Calculated properties

Within r2SCAN+U, Ag2Co3(P2O7)2 in P-1 is found to have a Weiss temperature of -1.6 K.
Sn2K2O5 in C2/m, No. 12 was studied in B3LYP, where its onset energy of strong light absorption (abs. coeff. 10/μm) equals 4.463 eV, its reflectance at 589 nm equals 7.426 %, its RI at 589 nm equals 1.749, its absorption index k at 589 nm equals 0.000, its RI at 193 nm equals 1.847 and its absorption index k at 193 nm equals 0.452.
Ag2RbIBr6 in P1, No. 1 was studied in r2SCAN+rVV10, where its number of electrons in occupied 4p states per Rb atom equals 6.0, its rubidium 4p band centre (filled states only, valence band top at zero) equals -10.05 eV, its number of electrons in occupied 4d states per Ag atom equals 9.9, its silver 4d band centre (filled states only, valence band top at zero) equals -2.45 eV, its number of electrons in occupied 5p states per I atom equals 4.3 and its iodine 5p band centre (filled states only, valence band top at zero) equals -4.05 eV.
Within r2SCAN, Pd4Cu2Ag in R-3m is found to have an interband contribution to ε2 at 0.5 eV of 48, an interband contribution to ε2 at 0.75 eV of 35, an interband contribution to ε2 at 1 eV of 30, an interband contribution to ε2 at 1.25 eV of 25, an interband contribution to ε2 at 1.5 eV of 22 and an interband contribution to ε2 at 2 eV of 17.
Within rMS-RPBEl, Cl substituting for Se in chalcopyrite CuBSe2 in I-42d (1 in 16) (remark: doubtful) is found to have a net spin magnetisation per cell of 0.333 Bohr magnetons and a max. atomic spin moment ms of 0.051 Bohr magnetons.
An yttrium substitutional on hafnium adjacent to a tungsten substitutional on hafnium in monoclinic HfO2 was studied in r2SCAN, where its (+/0) charge transition level above the VBM equals 2.48 eV, its (0/-) charge transition level above the VBM equals 3.03 eV and its (-/2-) charge transition level above the VBM equals 4.45 eV.
Ti2PTe in R3m, No. 160 was studied in r2SCAN, where its perceptual lightness L* equals 70, its color coordinate a* equals -1, its b* (CIELAB color) equals -1 and its CIE 1976 a,b chroma equals 1.
Within r2SCAN+rVV10, P4/nmm CuMnAs(100) on P63/mmc BN(0001) is found to have a minimum distance across the interface d_min of 3.21 Å and an interface dipole Δ of 0.65 eV.